Computed values

[DFT-r2SCAN] tetragonal CaZn11 [I4_1/amd, No. 141] (remark: metallic, and in good metals electrons carry most of the heat): K/μ = 1.57, longitudinal speed of sound = 4.82 km/s, sound velocity vT (shear mode) = 2.83 km/s, mean sound velocity vm = 3.14 km/s, ΘD = 374 K, lower limit of lattice thermal conductivity = 0.94 W m⁻¹ K⁻¹